First-principles data

* Y₃C₁₂As₂ (P3̄m1), spin-orbit: if heavy: phonons alone in r2SCAN, at 300 K phonon-limited resistivity at 300 K in r2SCAN, with any correction for spin-orbit coupling 16.38 μΩ cm, mean free path of electrons at 300 K in r2SCAN, with any correction for spin-orbit coupling 14.6 nm
* Hf₂MoTe₂ (I4/mmm), spin-orbit: if heavy: the Boltzmann equation for a metal (on r2SCAN's electron-phonon coupling, with PBEsol's spin-orbit correction) phonon-limited resistivity at 300 K in r2SCAN, with any correction for spin-orbit coupling 108.32 μΩ cm, phonon-limited resistivity at 300 K along the best direction 76.29 μΩ cm, ratio of the highest to the lowest resistivity by direction 8.81, mean free path of electrons at 300 K in r2SCAN, with any correction for spin-orbit coupling 3.3 nm, Drude lifetime of the electrons at 300 K in r2SCAN, with any correction for spin-orbit coupling 6.8 fs, resistivity at 300 K of a square wire 8 nm wide in r2SCAN, with any correction for spin-orbit coupling 92.9 μΩ cm
* HfTi₃Ir₄GeSb₃ (R3m), spin-orbit: if heavy: the Boltzmann equation for a metal (on r2SCAN's electron-phonon coupling, with PBEsol's spin-orbit correction) phonon-limited resistivity at 300 K in r2SCAN, with any correction for spin-orbit coupling 171.61 μΩ cm, phonon-limited resistivity at 300 K along the best direction in r2SCAN, with any correction for spin-orbit coupling 137.60 μΩ cm, ratio of the highest to the lowest resistivity by direction in r2SCAN, with any correction for spin-orbit coupling 2.47, mean free path of electrons at 300 K in r2SCAN, with any correction for spin-orbit coupling 2.7 nm, Drude lifetime of the electrons at 300 K in r2SCAN, with any correction for spin-orbit coupling 11.8 fs, resistivity at 300 K of a square wire 8 nm wide in r2SCAN, with any correction for spin-orbit coupling 172.0 μΩ cm